Crystal; Symmetry; Theory; Remark; Result
Na₂CuRhF₈; C2/m, #12; r²SCAN+U; -; "volume of the conventional unit cell 316.6 Å³; number of formula units Z 2"
spinel CdCr₂S₄; Fd-3m, #227; r²SCAN+D3; D3 may have made this false; "volume of the unit cell 1069 Å³; number of formula units Z 8; volume per atom 19.09 Å³"
SrCaBeP2; Cmc21; PET-MAD-S 1.6 (machine-learned potential); -; "unit-cell volume 436.4 Å³; number of formula units Z 4"
Rb₄Cu₂BiSb; Amm2, #38; r²SCAN+rVV10; -; unit-cell volume (Z = 2) 574.9 Å³
NaPbIn₂Br₅; Cmc2₁, #36; r²SCAN+rVV10; -; conventional cell volume (36 atoms) 1166 Å³
SrLaOs₂Ir₂Si₄; C222, #21; r2SCAN meta-GGA; -; "unit cell volume 358.0 Å³; number of atoms in the cell 20"
Hg₂SSe; P3m1, #156; PET-OMat-S (machine-learned potential); -; "volume of the conventional unit cell 115.7 Å³; number of formula units Z 1"
K3InP2; Ibam; r²SCAN+rVV10; -; "volume of the unit cell (24 atoms) 739.2 Å³; volume per atom 30.80 Å³"
Pb₃ZnS₂Se₂; R3m, #160; HISS; -; "unit-cell volume (hexagonal axes) 629.2 Å³; number of formula units Z 3; volume per atom 26.22 Å³"
NaGaGeSe₂S₂; C2, #5; B3LYP; -; "cell volume 388.2 Å³; number of atoms in the cell 14; volume per atom 27.73 Å³"
In₂Ga₅PAs₆; R3m, #160; PET-OMAD-S (machine-learned potential); -; unit cell volume (hexagonal axes, 42 atoms) 1003 Å³
ordered CoIn₀.₂Al₀.₈; P4/mmm, #123; DFT (PBEsol); -; "unit cell volume 119.1 Å³; number of atoms in the cell 10"
TiTaWAl; F-43m, #216; r²SCAN+SOC; -; "volume of the unit cell 261.6 Å³; number of formula units Z 4"
Ti₄C₂GeCd; P-6m2, #187; DFT (PBEsol); -; volume of the unit cell (8 atoms) 110.2 Å³
SrNbNO2; P4mm; r2SCAN meta-GGA; -; "unit cell volume (5 atoms) 69.87 Å³; volume per atom 13.97 Å³"
ZnMoN₂; P6₃mc, #186; DFT (PBEsol); -; "conventional cell volume 82.83 Å³; number of atoms in the cell 8; volume per atom 10.35 Å³"
In₂AlAs₃; Imm2, #44; r²SCAN+rVV10; -; "unit cell volume 313.6 Å³; number of formula units Z 2"
CaGeF6; Fm-3m; r2SCAN meta-GGA; -; "conventional cell volume 527.7 Å³; number of atoms in the cell 32"
KBiHf2O6; I-42m; DFT (PBEsol); -; volume of the conventional unit cell (Z = 2) 265.8 Å³
LiCuO₂; C2/m, #12; r2SCAN meta-GGA; -; "unit cell volume 74.32 Å³; number of formula units Z 2; volume per atom 9.290 Å³"
GdPt2Si2; P4/nmm; DFT (PBE); -; unit cell volume (Z = 2) 176.2 Å³
Ti₂CCl₂ MXene; -; DFT-LDA; -; conventional cell volume (Z = 1) 72.57 Å³
GaAlTeSe; P6₃mc, #186; r²SCAN+rVV10; -; "cell volume 220.7 Å³; number of formula units Z 2"
Ba₂LiAg₃In₄; P-4m2, #115; r2SCAN meta-GGA; -; "unit cell volume 270.5 Å³; number of formula units Z 1; volume per atom 27.05 Å³"
Pt5Ga3; Pbam; PET-OMat-S (machine-learned potential); -; "cell volume V 245.1 Å³; number of atoms in the cell 16"
RhAg2; I4/mmm; PET-OMat-S (machine-learned potential); -; volume of the unit cell (Z = 2) 98.72 Å³
K₂Be₂GeSe; Imm2, #44; r²SCAN+rVV10; -; "cell volume V 277.3 Å³; number of atoms in the cell 12"
In₉Al₂GaN₁₂; P31m, #157; BLYP; -; "unit cell volume 368.4 Å³; number of atoms in the cell 24; volume per atom 15.35 Å³"
Ba₃Eu₂Hg₅Sn; P-6m2, #187; PBE+U; -; cell volume V (Z = 1) 381.9 Å³
BaLa₂In₂Se₇; Pbam, #55; DFT-LDA; -; "conventional cell volume 623.3 Å³; number of formula units Z 2"
BaBeTe₂; C2/c, #15; r2SCAN meta-GGA; -; "conventional cell volume 512.3 Å³; number of atoms in the cell 16"
TaSiC₂; P-4m2, #115; DFT (PBE); -; unit-cell volume (4 atoms) 50.19 Å³